DFT results

formula; symmetry; method; unit cell volume [Å³]; number of atoms in the cell
ScTiPt2; Pmma, #51; GGA-PBEsol; 129.4; 8